Task: estimate the PET-OMAD-S (machine-learned potential) result for MgTe (R3m).
Answer: cell volume (hexagonal axes) 600.1 Å³ and number of formula units Z 9

Q: What does r2SCAN meta-GGA give for alpha-Sr3(PO4)2 (R-3m)?
A: The volume of the conventional unit cell (hexagonal axes) is 498.8 Å³ and the number of atoms in the cell is 39.

Q: What does MACE-MPA-0 (machine-learned potential) give for Mg2LiInS4 (I-42m)?
A: The volume of the conventional unit cell (Z = 2) is 371.6 Å³ and the volume per atom is 23.23 Å³.

Q: What does vdW-DF-cx give for Y3GaN4 (R-3m)?
A: The volume of the unit cell (hexagonal axes, 24 atoms) is 318.6 Å³ and the volume per atom is 13.27 Å³.

Task: estimate the MACE-MPA-0 (machine-learned potential) result for Ge2SiCN4O2 (P1).
Answer: unit cell volume 115.7 Å³ and number of atoms in the cell 10

Task: estimate the r2SCAN meta-GGA result for NbCoSi2 (P4/mmm).
Answer: volume of the unit cell 52.03 Å³ and number of atoms in the cell 4

Task: estimate the DFT (PBEsol) result for Al4BP5 (R3m).
Answer: conventional cell volume (hexagonal axes, 30 atoms) 561.2 Å³

Task: estimate the DFT (PBEsol) result for Cr2C (Pnnm).
Answer: unit cell volume (Z = 2) 56.97 Å³ and volume per atom 9.495 Å³

Q: What does HSE06 hybrid DFT give for Pt3Te2 (R32)?
A: The unit-cell volume (hexagonal axes, 15 atoms) is 315.8 Å³.

Task: estimate the DFT (PBEsol) result for InAlB2N4 (I-42m).
Answer: unit cell volume 143.5 Å³ and number of atoms in the cell 16

Task: estimate the SevenNet-0 (machine-learned potential) result for Zr3Te2Se (R32).
Answer: unit cell volume (hexagonal axes) 416.1 Å³, number of atoms in the cell 18 and volume per atom 23.11 Å³

Q: What does vdW-DF give for SrPbSSe (P4/mmm)?
A: The conventional cell volume (4 atoms) is 123.4 Å³.